Simulation summary

- Li₃HoSb₂ in P3̄m1, Ho vacancy, at the chemical potential limit most favorable to the defect: r2SCAN with HSE06 band edges (remark: further charges may be stable) formation energy with Fermi level at valence band top (charge 0) 1.17 eV, formation energy with Fermi level at valence band top (charge -1) 1.17 eV, formation energy with Fermi level at valence band top (charge -2) 1.19 eV, formation energy with Fermi level at valence band top (charge -3) 1.24 eV
- ordered W₀.₅Mo₀.₅SeS in P6̄m2, Cr atom occupying a W lattice site, at the chemical potential limit most favorable to the defect: r2SCAN+rVV10 with HSE06 band edges formation energy with Fermi level at valence band top (charge 0) 1.01 eV, formation energy with Fermi level at valence band top (charge -1) 1.85 eV, formation energy with Fermi level at valence band top (charge -2) 3.48 eV